Simulation summary

trigonal Al1 In1 N2 (P3m1) was studied in GGA-PBE, where its cell volume equals 53.03 Å³ and its number of formula units Z equals 1. Within LDA, tetragonal O2 Sn1 Zn1 (P4/nmm) is found to have a cell volume (Z = 2) of 109.3 Å³. Within r²SCAN, orthorhombic Mn1 Ni1 Pt2 Sb3 Zr2 (Imm2) is found to have a cell volume of 369.0 Å³ and a number of formula units Z of 2. RuAsTe (P21/c) was studied in r²SCAN, where its cell volume equals 239.2 Å³ and its number of formula units Z equals 4.